Calculated properties

1. trigonal ZrTiCH (P3m1): r2SCAN cell volume 47.36 Å³, number of formula units Z 1
2. orthorhombic Cl1 Li1 O3 (Pnma): PBEsol (remark: doubtful) cell volume 238.4 Å³, number of atoms in the cell 20